Simulation summary

We ran the relaxation of a second structure type (r2SCAN) on galena (PbS) (Fm-3m, No. 225) and found that its change in DFT band gap on going to the zinc-blende structure is 0.26 eV and its (VZB − V_initial)/V_initial is 34.9 %.